DFT results

With r2SCAN meta-GGA, we obtain for MnRh2Zn6 [C2/m] a bulk modulus of 131 GPa.

With r2SCAN meta-GGA, we obtain for Sc₅PdCu₄ [#123] a bulk modulus of 101 GPa.